## Sr2SnS4 [Ama2], hydrogen in an interstitial position (H_i), in the growth environment that most promotes this defect
r²SCAN+rVV10 with HSE06 band edges results
E_form (E_F at midgap): 1.27 eV